First-principles data

beta-PbO2 (space group P4_2/mnm, No. 136)
functional: PW91
volume of the conventional unit cell: 91.97 Å³
number of formula units Z: 2

Mo2TiHfO8 (space group P2, No. 3)
functional: GGA-PBEsol
conventional cell volume: 150.9 Å³
number of formula units Z: 1